r²SCAN+rVV10 gives CsCl-type CuPd a mean density of states in a window of roughly ±0.4 eV centred on E_F of 1.101 states/eV per atom.
DFT-r2SCAN gives Y2Cu2Si3 (Cmcm) an elastic modulus c44 of 72.0 GPa, an elastic modulus c55 of 96.0 GPa and an elastic modulus c66 of 78.9 GPa.
DFT-r2SCAN predicts that tetragonal EuFe2Si2 (No. 139) has an average volume per atom of 16.3 A^3/atom.
r²SCAN with spin–orbit coupling predicts that monoclinic Ga3PTe3 (No. 8) (remark: The undoped crystal's own electrons and holes change the coefficient by 10 μV/K or more up to 10¹⁹ per cm³ at 300 K, up to 10²⁰ at 600 K and up to 10²⁰ at 900 K, and the second set's often at heavier doping and lower temperature too. Those values, of which some even have their sign reversed, hang on the gap, and on giving electrons and holes the same relaxation time. r2SCAN usually makes a gap too narrow. HSE06 gives these bands a gap of 0.38 eV) has an intrinsic carrier density at 300 K of 2e+18 cm^-3, an intrinsic carrier density at 600 K of 1.4e+19 cm^-3 and an intrinsic carrier density at 900 K of 4e+19 cm^-3.
SevenNet-l3i5+D3(BJ) (machine-learned potential) predicts that triclinic Cd2S5SeZn4 (No. 1) (ε = +3% along [001], all other strain components zero) has a total energy per atom referenced to zero strain of 6.215 meV atom⁻¹ and a tension-positive uniaxial stress of 2.998 GPa.
r²SCAN+U gives monoclinic Cs2F8Ni3 (No. 12) a conduction-band effective mass of 36.00 m_0.
r²SCAN+U gives TmCrO3 (Pnma) (at 600 K) a median mean free path of heat-carrying phonons of 34 nm, a median v_g of heat-carrying phonons of 3.1 km s⁻¹ and a κ-weighted median phonon relaxation time of 10 ps.
DFT-r2SCAN predicts that the Mg interstitial (Mg_i) in a-AlO (atomic ratio Al:O = 40:60) (site average) (remark: the same calculation in HSE06 failed its lab check; a learned potential made the glass) has an E(2+/+) - E_VBM of 3.95 eV, an E(+/0) - E_VBM of 3.25 eV and an E(2+/0) - E_VBM of 3.60 eV.
DFT-r2SCAN gives the (10-10) surface of MoTc2C2 (P63/mmc) a specific surface energy of 3.27 J m-2.
r²SCAN+rVV10 predicts that Rb8HBr3Cl4 (R-3m) has a valence-band separation E_v1 − E_v2 of 1.75 eV.
DFT-r2SCAN predicts that trigonal ordered Hf0.5Ti0.5P (No. 164) has an average Bader volume of Hf of 13.0 Å³, an average Bader volume of Ti of 9.8 Å³ and an average Bader volume of P of 22.1 Å³.
DFT-r2SCAN gives monoclinic Bi2K2O6Pb (No. 12) a band gap E_g neglecting spin-orbit coupling (r2SCAN) of 1.88 eV.
DFT-r2SCAN predicts that the (1 0 0) surface of tetragonal BPt3Y (No. 99) (outermost layer a half-occupied layer of YPt, subsurface Pt2B) has a work function of 3.53 eV.
DFT-r2SCAN predicts that Nb2RuAu (P4/mmm) has a Nb 4d contribution to N(E_F) in states per eV per Nb atom of 1.16, a Ru 4d contribution to N(E_F) in states per eV per Ru atom of 0.64 and an Au 5d contribution to N(E_F) in states per eV per Au atom of 0.15.
BEEF-vdW predicts that the (11-20) surface of rhombohedral CuNi3 (No. 166) (6.2 Å slab) has a work function of 4.73 eV.
DFT-r2SCAN predicts that orthorhombic Ga4Np (No. 74) has a plasma frequency of 2.97 eV, a v_F,rms of 4.72 ×10⁵ m/s, a ρλ of 28.3 ×10⁻¹⁶ Ω m², a minimum plasma frequency of 2.53 eV, a maximum plasma frequency of 3.64 eV and a ρλ product along the best axis of 20.7 ×10⁻¹⁶ Ω m².
DFT-r2SCAN predicts that orthorhombic BaO6Ta2 (No. 55) has a u_rms(O) along a at 298 K of 0.086 Å, an rms displacement of O along the b axis at 298 K of 0.093 Å and an rms displacement of O along c at 298 K of 0.088 Å.
DFT (LDA) gives tetragonal CuTa5 (No. 123) an average volume per atom of 16.2 A^3/atom.
DFT-r2SCAN predicts that MgGa4Al3 (Pmma) has a ρλ figure of merit along the worst transport axis of 9.15 ×10⁻¹⁶ Ω m².
r²SCAN+U gives Li2Fe(PO4)2 (P-1) an avg. Bader charge (Li) of 0.91 e, an avg. Bader charge (Fe) of 2.07 e, an avg. Bader charge (P) of 3.88 e and an avg. Bader charge (O) of -1.45 e.
r²SCAN+rVV10 and r²SCAN predicts that rhombohedral AuK3Se2 (No. 167) has an electron Fröhlich parameter α_e of 2.24, a polaron binding energy E_pol (electron) of 44 meV, a polaron effective mass m*_p (electron) of 0.70 m_0, a hole polaron coupling constant (Froehlich alpha) of 5.78 and an average longitudinal optical (LO) phonon energy of 19 meV.
DFT-r2SCAN predicts that rhombohedral B6O18Sr7Zr (No. 148) has an energy above the ground-state hull of 0.0 meV atom⁻¹, an atomisation energy per atom of 6.45 eV/atom and a ρ_calc of 4.11 g/cm3.
DFT-HSE06 gives the P vacancy (VP) in monoclinic Al2InP3 (No. 9) (4a site at (0.14, 0.09, 0.39)) (remark: further charges may be stable) an E(3+/+) - E_VBM of 0.23 eV, an E_CBM - E(3+/+) of 2.09 eV, an E(+/-) - E_VBM of 1.47 eV and an E_CBM - E(+/-) of 0.85 eV.
r²SCAN+U predicts that Cs2Cu3ZrF12 (R-3m) has an electric field gradient (EFG) V_zz at cesium nuclei of -0.177 ×10²¹ V/m², a (V_xx − V_yy)/V_zz at the Cs site of 0.05, an abs(C_Q) for Cs of 0.015 MHz, a position of the highest-frequency peak in the cesium NQR spectrum of 0.003 MHz, an electric field gradient (EFG) V_zz at copper nuclei of -22.4 ×10²¹ V/m² and a (V_xx − V_yy)/V_zz at the Cu site of 0.10.
r²SCAN+rVV10 with HSE06 band edges predicts that the Te vacancy (VTe) in orthorhombic Se3SrTe (No. 62) (optimal growth conditions for forming the defect) has a formation energy at the VBM for charge state +2 of 0.59 eV, a formation energy at the VBM for charge state +1 of 0.89 eV, a formation energy at the VBM for charge state 0 of 0.82 eV, a formation energy at the VBM for charge state -1 of 1.86 eV, a formation energy at the VBM for charge state -2 of 2.09 eV and a formation energy at the VBM for charge state -4 of 2.57 eV.
DFT-r2SCAN gives the (1 1 0) surface of tetragonal N2TiW (No. 123) (outermost layer N2TiW, subsurface N2TiW) a change in distance of the outermost W atoms from the slab midplane on relaxation of -0.15 Å and a change in distance of the outermost Ti atoms from the slab midplane on relaxation of -0.11 Å.
r²SCAN+D4 gives monoclinic Ag4C2O5S (No. 6) a harmonic average of the effective mass of holes over crystal directions of 1.011 m_0.
DFT-r2SCAN predicts that tetragonal Ag3PtY4 (No. 123) has a nearest-neighbour bond length d(Y–Pt) of 3.03 Å and a nearest-neighbour bond length d(Y–Ag) of 3.11 Å.
DFT-r2SCAN predicts that orthorhombic B4NbZr2 (No. 71) has an average volume per atom of 11.6 A^3/atom.
r²SCAN+rVV10 gives tetragonal Ga4GeSb2Te (No. 121) an average volume per atom of 27.4 A^3/atom.
DFT-r2SCAN gives rhombohedral P2Sc4Se (No. 166) an average Bader volume of Sc of 15.1 Å³, an average Bader volume of P of 28.4 Å³ and an average Bader volume of Se of 28.5 Å³.
r²SCAN with HSE06 band edges gives the S vacancy (VS) in tetragonal OSZn2 (No. 122) (remark: further charges may be stable) a PL FWHM (300 K, hole capture, initial charge 0) of 0.56 eV.